Cu2MnGeSe4 (I-42m) | vdW-DF2 | cell volume V: 402.7 Å³ | number of atoms in the cell: 16
Nb5Pt (C2/m) | r2SCAN+SOC | volume of the unit cell: 210.0 Å³ | number of atoms in the cell: 12 | volume per atom: 17.50 Å³
Janus SnSSe (P3m1, #156) | r2SCAN+D3(BJ) | conventional cell volume: 73.69 Å³ | number of formula units Z: 1 | volume per atom: 24.56 Å³
In2Al2SbAs3 (P-4m2, #115) | PBEsol+D3(BJ)-ATM | unit cell volume (8 atoms): 208.3 Å³
Hf2ZrTiN4 (Cmmm) | DFT (PBE) | volume of the unit cell: 182.7 Å³ | number of formula units Z: 2 | volume per atom: 11.42 Å³
HfTaPt4 (C2/m, #12) | r2SCAN meta-GGA | unit cell volume: 199.8 Å³ | number of formula units Z: 2 | volume per atom: 16.65 Å³
Np(SO4)2 (C2/m) | r2SCAN+U | cell volume V: 259.8 Å³ | number of formula units Z: 2
aluminum monoselenide (Pnnm, #58) | DFT-LDA | cell volume V: 202.0 Å³ | number of atoms in the cell: 8
Cd4SnSiO8 (I-4) | DFT (PBEsol) | unit cell volume: 409.9 Å³ | number of atoms in the cell: 28
tetragonal thallium indium ditelluride (I4/mcm, #140) | r2SCAN meta-GGA | conventional cell volume (Z = 4): 546.0 Å³
Zr3Ni6Al2 (Im-3m) | r2SCAN meta-GGA | conventional cell volume (Z = 4): 623.0 Å³
WPt2Ni (I4/mmm, #139) | SevenNet-l3i5 (machine-learned potential) | unit-cell volume (8 atoms): 116.5 Å³ | volume per atom: 14.56 Å³
ScLa (P4/nmm, #129) | mBEEF | unit cell volume (Z = 2): 121.1 Å³
BiSbS2O2 (Cmcm) | r2SCAN meta-GGA | unit cell volume (24 atoms): 438.6 Å³ | volume per atom: 18.28 Å³
Mg2Cu (Fddd, #70) | revPBE | cell volume V (Z = 16): 899.5 Å³
Ta6AlGeC4 (P-6m2, #187) | PET-OMAD-S (machine-learned potential) | volume of the unit cell (Z = 1): 155.8 Å³
scandium bismuthide (Pm-3m, #221) | r2SCAN meta-GGA | unit cell volume: 51.30 Å³ | number of formula units Z: 1
CsBaSb (P4/nmm) | r2SCAN+rVV10 | unit cell volume: 309.4 Å³ | number of formula units Z: 2
LaZnAl (Imm2, #44) | HSE12s | unit cell volume: 282.4 Å³ | number of atoms in the cell: 12 | volume per atom: 23.53 Å³
LaNb3O6 (P63/mcm, #193) | r2SCAN meta-GGA | cell volume V: 545.2 Å³ | number of atoms in the cell: 40 | volume per atom: 13.63 Å³
Ba4Ti3SnO12 (R3m) | r2SCAN+rVV10 | unit cell volume (hexagonal axes): 787.8 Å³ | number of formula units Z: 3 | volume per atom: 13.13 Å³
CaPdF6 (Fm-3m, #225) | vdW-DF-cx | unit-cell volume (32 atoms): 578.5 Å³ | volume per atom: 18.08 Å³
HfZr3Sb2P2 (P3m1, #156) | PET-OMat-S (machine-learned potential) | unit cell volume: 169.8 Å³ | number of formula units Z: 1
Ti4MoIr3 (I4/mmm, #139) | MS1 | conventional cell volume: 238.0 Å³ | number of atoms in the cell: 16